Calculated properties

r2SCAN meta-GGA predicts that MgZrPd2Zn2 (P-3m1) has an interband ε2 (3 eV) of 11 and an interband ε2 (5 eV) of 6.9.
r2SCAN meta-GGA gives RbLuO2 (R-3m, No. 166) an electrons per atom (filled shells, O 2p) of 5.1 and a band centre from the valence band top (filled shells, O 2p) of -1.65 eV.
r2SCAN meta-GGA predicts that RbBF4 (Pnma) has an isochoric specific heat at 298 K of 0.631 J/(g K).
HSE06 hybrid DFT predicts that RbInP (010) (C2/m, No. 12) (10.4 Å thick layer) has a surface electron affinity of 1.98 eV.
r2SCAN meta-GGA predicts that La2Pt4ZnAg3 (C222) (-2% biaxial strain in the (100) plane) has a longest distance from Zn to its first shell of neighbours of 2.898 Å and a strain normal to the (100) plane of 2.526 %.
r²SCAN+rVV10 predicts that Sn2OBr2 (C2/m, No. 12) has a nearest neighbours (Sn–O) of 2.05 Å and a nearest neighbours (Sn–Br) of 2.95 Å.
HSE06 + spin-orbit coupling predicts that löllingite (iron diarsenide) has a undoped Seebeck coefficient (b, 900 K) of 706 μV/K.
r2SCAN meta-GGA predicts that Ca2Mn2As2N (I4/mmm, No. 139) has a plasma frequency of 1.94 eV, a rms Fermi velocity of 3.40 ×10⁵ m/s, a resistivity times mean free path of 46.9 ×10⁻¹⁶ Ω m², a lowest plasma frequency of 1.65 eV, a highest plasma frequency of 2.07 eV and a resistivity times mean free path along best axis of 41.3 ×10⁻¹⁶ Ω m².
r²SCAN with HSE06 band edges predicts that an antimony monovacancy in AlSnSbO6 (P-31c, No. 163) (remark: further charges may be stable) has a zero phonon line (hole capture at charge 0) of 1.82 eV, a relaxation energy (hole capture at charge 0) of 0.70 eV, an emission peak if radiative (hole capture at charge 0) of 1.13 eV and an emission width at 300 K (hole capture at charge 0) of 0.51 eV.
r2SCAN meta-GGA predicts that FeNi6 (10-11) (R-3, No. 148) (12.3 Å thick layer) has a net magnetic moment of 1.06 μB per atom.
r²SCAN+rVV10 gives SrAgSb2 (P4/nmm, No. 129) a calculated band gap of 0.00 eV.
r²SCAN+rVV10 gives C4H13GaN2 (P-1, No. 2) an electron mass (at 18° from [110]) of 0.65 m_e, an electron mass (at 18° from the normal to the ab plane) of 0.72 m_e and an electron mass (at 22° from [1−1−1]) of 0.78 m_e.
DFT (PBEsol) predicts that SrHgF4 (P4/mmm, No. 123) has a highest zone-centre vibration of the computed cell of 358.8 cm⁻¹.
r²SCAN and HSE06 predicts that CuGeF6 (P-1, No. 2) has an electronic permittivity of 2.23, an ionic permittivity of 3.20, a refractive index of 1.49, a birefringence of 0.043, a reflectance below the gap of 0.039 and an electronic polarisability of 6.48 Å³ per formula unit.
r²SCAN+rVV10 gives InGaN2(100) [wurtzite (11-20)] grown on rhombohedral BaTiO3(11-20) a work of separation of 1.33 J/m², a shortest distance across of 1.89 Å and an interface dipole of 1.44 eV.
r2SCAN meta-GGA gives CoZn3 (P63/mmc) a mean Bader charge (Co) of -0.12 e and a mean Bader charge (Zn) of 0.04 e.